First-principles data

| Crystal | Symmetry | Method | Result |
|---|---|---|---|
| Y4GeSiC | Cmcm | DFT-r2SCAN | interband ε2 (3 eV) 9.8; interband ε2 (5 eV) 7.5 |
| HfSn2O6 | P-31m | RPA@r2SCAN | energy of formation -2.5 eV/atom |
| TlInGaBr3 | P21/m | r2SCAN+rVV10 | field gradient Vzz (Tl) -4.89 ×10²¹ V/m²; field gradient's asymmetry (Tl) 0.11; field gradient Vzz (In) -6.95 ×10²¹ V/m²; field gradient's asymmetry (In) 0.52; quadrupole coupling size (In) 130 MHz; highest NQR line (In) 21.2 MHz |
| ErBi2O4Br | P4/mmm | DFT-r2SCAN | highest phonon frequency 590 cm-1; mean phonon frequency 254 cm-1; Debye temperature of the mean phonon frequency 486 K; widest phonon gap 0 cm-1; zero point energy 47.2 meV/atom; isochoric specific heat at 298 K 0.234 J/(g K) |